Calculated properties

We ran GGA-PBEsol on Nb4Co4Ga2BiSb [I-4] and found that its unit cell volume is 392.7 Å³, its number of atoms in the cell is 24 and its volume per atom is 16.36 Å³. When Hf2MoC2N [Imm2] is calculated with PET-MAD-S 1.6 (machine-learned potential), the unit-cell volume (12 atoms) is 138.0 Å³. We ran r2SCAN+rVV10 on N3S4Cl [Cmcm] and found that its cell volume V (32 atoms) is 676.2 Å³. When Hf3CN2 [Immm] is calculated with MACE-MPA-0 (machine-learned potential), the conventional cell volume (12 atoms) is 142.2 Å³. When silver bismuth tetraiodide [Imma] is calculated with optB86b-vdW, the unit-cell volume (24 atoms) is 909.1 Å³. We ran vdW-DF3-opt2 on ottemannite tin sesquisulfide and found that its volume of the unit cell is 468.4 Å³ and its number of atoms in the cell is 20. When 2H-MoTe2 [P63/mmc] is calculated with LDA, the cell volume V (Z = 2) is 144.6 Å³. We ran GGA-PBE on Ta2N3 [P-4m2] and found that its volume of the unit cell (Z = 1) is 51.80 Å³ and its volume per atom is 10.36 Å³. When D022 vanadium trialuminide is calculated with GGA-PBEsol, the unit cell volume (Z = 2) is 115.3 Å³ and the volume per atom is 14.42 Å³. We ran MACE-MPA-0 (machine-learned potential) on MnP-type palladium monosilicide and found that its unit cell volume is 117.7 Å³ and its number of formula units Z is 4. We ran HSEsol on K5AgPb3I12 [P2/m] and found that its unit cell volume is 941.6 Å³ and its number of atoms in the cell is 21. When SrNiIr [Imma] is calculated with r²SCAN, the cell volume (12 atoms) is 214.1 Å³ and the volume per atom is 17.84 Å³.